| crystal | symmetry | system | method | remark | result |
|---|---|---|---|---|---|
| Cd1 Mg1 Te2 | Pmc21 | Li_Mg | HSE06 hybrid DFT | further charges may be stable | charge-state transition level (−/+) referenced to the VBM 0.29 eV; charge-state transition level (−/+) under the CBM 2.13 eV |
| indium gallium zinc oxide | P2/m | (N_O + V_Zn) complex, ordered alloy | r2SCAN meta-GGA | the host may rearrange around N_O–v_Zn(+1); N_O–v_Zn can rearrange into a lower defect | charge-state transition level (2−/+) referenced to the VBM 1.23 eV |
| 2H delafossite copper indium oxide | - | C_O | r²SCAN with HSE06 band edges | - | charge-state transition level (−/0) referenced to the VBM 1.28 eV; charge-state transition level (−/0) under the CBM 0.40 eV |
| Mo1 Se4 W1 | Cmm2 | V_Mo | HSE06 hybrid DFT | further charges may be stable | charge-state transition level (−/0) referenced to the VBM 0.50 eV; charge-state transition level (−/0) under the CBM 1.00 eV; charge-state transition level (2−/−) referenced to the VBM 0.95 eV; charge-state transition level (2−/−) under the CBM 0.54 eV; charge-state transition level (3−/2−) referenced to the VBM 1.41 eV; charge-state transition level (3−/2−) under the CBM 0.09 eV |
| amorphous In2O3 | - | V on In's site, mean over sites | HSE06 hybrid DFT | this method failed its lab check; a learned potential made the glass | charge-state transition level (+/2+) referenced to the VBM 1.94 eV; charge-state transition level (+/2+) under the CBM 0.18 eV |
| Cd3 Te4 Zn1 | P-43m | Te_Zn | r²SCAN+rVV10 with HSE06 band edges | - | charge-state transition level (2−/−) referenced to the VBM 1.47 eV; charge-state transition level (2−/−) under the CBM 0.24 eV |
| ZnSc2S4 thiospinel | - | Al_Zn | r²SCAN with HSE06 band edges | Its formation energy is below zero at every Fermi level, so either the crystal takes up this defect in bulk, or a competing phase that would limit it isn't listed | charge-state transition level (0/+) referenced to the VBM 1.55 eV; charge-state transition level (0/+) under the CBM 0.02 eV |
| MgIn2SnAs4 | I-42m | C on As's site | DD-RSH-CAM | - | charge-state transition level (−/0) referenced to the VBM 0.03 eV; charge-state transition level (−/0) under the CBM 1.01 eV |